Calculated properties

(0 1 0)-oriented ordered Cd0.8Hg0.2S surface (Imm2), 10.3 Å film by PET-MAD-S 1.6 (machine-learned potential) -> specific surface energy 0.45 J/m²
Ir2CdAl (P4/mmm), on the lattice of Ir2ZnAl by PBEsol (remark: without LO-TO splitting) -> highest phonon wavenumber at q = 0 (without LO–TO splitting) 409 1/cm
HfNb(PO4)3 (R3c) by r²SCAN -> EFG tensor eigenvalue Vzz for Hf 7.68 ×10²¹ V/m², (Vxx − Vyy)/Vzz at the Hf site 0.00, unsigned quadrupole coupling constant (QCC) of Hf 625 MHz, highest-frequency Hf NQR line 134 MHz, EFG tensor eigenvalue Vzz for Nb 0.46 ×10²¹ V/m², (Vxx − Vyy)/Vzz at the Nb site 0.00
Pd3AuO6 (Cmmm) by r²SCAN -> C11 231 GPa, C12 160 GPa, C13 116 GPa, C22 334 GPa, C23 158 GPa, C33 284 GPa
LuW2C3 (P63/mmc) by r2SCAN with the coupling to phonons -> r2SCAN Sommerfeld coefficient 8.92 mJ/(mol K²)
LaRuGeSi2 (I4mm) by r²SCAN -> heat of formation -0.72 eV per atom
Na2Sn(C2O4)2 (C2/c), electrons by r2SCAN + SOC -> thermopower S with 1e+18 carriers/cm³ at 300 K -698 uV/K, thermopower S with 1e+19 carriers/cm³ at 300 K -499 uV/K, thermopower S with 1e+20 carriers/cm³ at 300 K -301 uV/K, thermopower S with 1e+21 carriers/cm³ at 300 K -114 uV/K
Y2MgAl2 (Cmmm) by r²SCAN -> real part of the relative permittivity at 633 nm -7.7, imaginary relative permittivity (2nk) at 633 nm 20
LiNbO3-type ZnGeO3 (R3c) by HSE06 -> computed lowest direct bandgap 3.68 eV, computed band gap including spin-orbit coupling 3.68 eV
Sc11Nb3O24 (P1), niobium antisite on the scandium site (Nb_Sc), site 1a at 0.51 0.51 0.5 by r2SCAN with HSE06 band edges (remark: further charges may be stable) -> number of unpaired electrons (q = +2) 0.00, number of unpaired electrons (q = +1) 1
4H-SiC (P63mc), P on C's site, site 2a at 0 0 0.19 by HSE06 (remark: further charges may be stable) -> (0/+) charge transition level below the CBM 0.05 eV [expt.: SiC (4H, P63mc): defect level below the conduction band = 53 meV, or 0.053 eV (for P, donor, dopant activation energy, ion-implanted)]
Y2FeSn4 (Amm2) by r²SCAN (remark: metallic, and in good metals electrons carry most of the heat) -> Pugh's ratio B/G 2.36, longitudinal speed of sound 3.90 km/s, vt 2.03 km/s, average elastic wave velocity vm 2.27 km/s, θD 233 K, glass limit of κ_lat 0.53 W m-1 K-1